Computed values

Task: estimate the PBE+D3(BJ) result for Se (space group Pbam).
Answer: cell volume V (4 atoms) 88.21 Å³ and volume per atom 22.05 Å³

Task: estimate the DFT-r2SCAN result for full-Heusler Fe₂TiSb.
Answer: conventional cell volume (16 atoms) 223.0 Å³